Simulation summary

DFT (r2SCAN) predicts that sodium hexafluoroplumbate in #162 has a mean atoms-in-molecules (AIM) charge on Na of 0.91 e, a mean atoms-in-molecules (AIM) charge on Pb of 2.53 e and a mean atoms-in-molecules (AIM) charge on F of -0.72 e.
DFT (r2SCAN) predicts that KScMo2O8 in P-3m1 has a mean atoms-in-molecules (AIM) charge on K of 0.89 e, a mean atoms-in-molecules (AIM) charge on Sc of 2.20 e, a mean atoms-in-molecules (AIM) charge on Mo of 2.74 e and a mean atoms-in-molecules (AIM) charge on O of -1.07 e.
DFT (r2SCAN) predicts that PuPO in Cmcm has a mean atoms-in-molecules (AIM) charge on Pu of 2.01 e, a mean atoms-in-molecules (AIM) charge on P of -0.72 e and a mean atoms-in-molecules (AIM) charge on O of -1.28 e.
r2SCAN+rVV10 gives IrSbSe4 in #12 a mean atoms-in-molecules (AIM) charge on Ir of 0.30 e, a mean atoms-in-molecules (AIM) charge on Sb of 1.18 e and a mean atoms-in-molecules (AIM) charge on Se of -0.37 e.
DFT (r2SCAN) gives V5Cr4Fe in P4/mmm a mean atoms-in-molecules (AIM) charge on V of 0.52 e, a mean atoms-in-molecules (AIM) charge on Cr of -0.43 e and a mean atoms-in-molecules (AIM) charge on Fe of -0.87 e.
r2SCAN+rVV10 predicts that guanidinium tribromocadmate in #15 has a mean atoms-in-molecules (AIM) charge on Cd of 1.05 e, a mean atoms-in-molecules (AIM) charge on C of 1.88 e, a mean atoms-in-molecules (AIM) charge on N of -1.31 e, a mean atoms-in-molecules (AIM) charge on H of 0.47 e and a mean atoms-in-molecules (AIM) charge on Br of -0.62 e.
r2SCAN+rVV10 gives KZnScCl6 in #163 a mean atoms-in-molecules (AIM) charge on K of 0.88 e, a mean atoms-in-molecules (AIM) charge on Zn of 1.24 e, a mean atoms-in-molecules (AIM) charge on Sc of 2.03 e and a mean atoms-in-molecules (AIM) charge on Cl of -0.69 e.
DFT (r2SCAN) gives OsSbTe in #14 a mean atoms-in-molecules (AIM) charge on Os of -0.41 e, a mean atoms-in-molecules (AIM) charge on Sb of 0.39 e and a mean atoms-in-molecules (AIM) charge on Te of 0.02 e.
DFT (r2SCAN) gives BaGeO2S in #63 a mean atoms-in-molecules (AIM) charge on Ba of 1.59 e, a mean atoms-in-molecules (AIM) charge on Ge of 2.22 e, a mean atoms-in-molecules (AIM) charge on O of -1.32 e and a mean atoms-in-molecules (AIM) charge on S of -1.18 e.
DFT (r2SCAN) gives SrAu3Zn2 in #63 a mean atoms-in-molecules (AIM) charge on Sr of 1.48 e, a mean atoms-in-molecules (AIM) charge on Au of -0.77 e and a mean atoms-in-molecules (AIM) charge on Zn of 0.41 e.
r2SCAN+rVV10 gives C12H22Au2Cl6F4P2 in #12 a mean atoms-in-molecules (AIM) charge on Au of 0.13 e, a mean atoms-in-molecules (AIM) charge on C of 0.02 e, a mean atoms-in-molecules (AIM) charge on P of 1.52 e, a mean atoms-in-molecules (AIM) charge on H of 0.06 e, a mean atoms-in-molecules (AIM) charge on Cl of -0.35 e and a mean atoms-in-molecules (AIM) charge on F of -0.67 e.
DFT (r2SCAN) predicts that AgPdTe2 in #51 has a mean atoms-in-molecules (AIM) charge on Ag of 0.17 e, a mean atoms-in-molecules (AIM) charge on Pd of -0.09 e and a mean atoms-in-molecules (AIM) charge on Te of -0.04 e.
DFT (r2SCAN) gives Ba3Bi2MgO9 in #164 a mean atoms-in-molecules (AIM) charge on Ba of 1.60 e, a mean atoms-in-molecules (AIM) charge on Bi of 2.57 e, a mean atoms-in-molecules (AIM) charge on Mg of 1.77 e and a mean atoms-in-molecules (AIM) charge on O of -1.30 e.
r2SCAN+U gives K5Np2F12 in P-1 a mean atoms-in-molecules (AIM) charge on K of 0.90 e, a mean atoms-in-molecules (AIM) charge on Np of 2.60 e and a mean atoms-in-molecules (AIM) charge on F of -0.81 e.
r2SCAN+rVV10 gives Cs2Se3S2 in C2/m a mean atoms-in-molecules (AIM) charge on Cs of 0.81 e, a mean atoms-in-molecules (AIM) charge on Se of -0.20 e and a mean atoms-in-molecules (AIM) charge on S of -0.51 e.
DFT (r2SCAN) gives BaRh3Ga2 in #191 a mean atoms-in-molecules (AIM) charge on Ba of 1.24 e, a mean atoms-in-molecules (AIM) charge on Rh of -0.66 e and a mean atoms-in-molecules (AIM) charge on Ga of 0.37 e.
r2SCAN+rVV10 predicts that C16H18N2O3 in #4 has a mean atoms-in-molecules (AIM) charge on C of 0.24 e, a mean atoms-in-molecules (AIM) charge on H of 0.13 e, a mean atoms-in-molecules (AIM) charge on O of -1.21 e and a mean atoms-in-molecules (AIM) charge on N of -1.32 e.
r2SCAN+U predicts that SrCuW2O8 in #2 has a mean atoms-in-molecules (AIM) charge on Sr of 1.71 e, a mean atoms-in-molecules (AIM) charge on Cu of 1.28 e, a mean atoms-in-molecules (AIM) charge on W of 3.14 e and a mean atoms-in-molecules (AIM) charge on O of -1.16 e.
DFT (r2SCAN) predicts that Ca2AgZn2 in #15 has a mean atoms-in-molecules (AIM) charge on Ca of 1.33 e, a mean atoms-in-molecules (AIM) charge on Ag of -1.16 e and a mean atoms-in-molecules (AIM) charge on Zn of -0.75 e.
r2SCAN+rVV10 gives In2GaAlTe4 in C2 a mean atoms-in-molecules (AIM) charge on In of 0.53 e, a mean atoms-in-molecules (AIM) charge on Ga of 0.66 e, a mean atoms-in-molecules (AIM) charge on Al of 1.93 e and a mean atoms-in-molecules (AIM) charge on Te of -0.91 e.
r2SCAN+rVV10 predicts that AlSiTe3 in P-31m has a mean atoms-in-molecules (AIM) charge on Al of 1.87 e, a mean atoms-in-molecules (AIM) charge on Si of 0.69 e and a mean atoms-in-molecules (AIM) charge on Te of -0.85 e.
DFT (r2SCAN) gives Sr2PdGaN in #11 a mean atoms-in-molecules (AIM) charge on Sr of 1.40 e, a mean atoms-in-molecules (AIM) charge on Pd of -1.33 e, a mean atoms-in-molecules (AIM) charge on Ga of 0.35 e and a mean atoms-in-molecules (AIM) charge on N of -1.80 e.
DFT (r2SCAN) predicts that MnGeO in Cm has a mean atoms-in-molecules (AIM) charge on Mn of 1.29 e, a mean atoms-in-molecules (AIM) charge on Ge of -0.01 e and a mean atoms-in-molecules (AIM) charge on O of -1.29 e.
DFT (r2SCAN) gives VCr2C2 in Cmcm a mean atoms-in-molecules (AIM) charge on V of 1.40 e, a mean atoms-in-molecules (AIM) charge on Cr of 0.98 e and a mean atoms-in-molecules (AIM) charge on C of -1.68 e.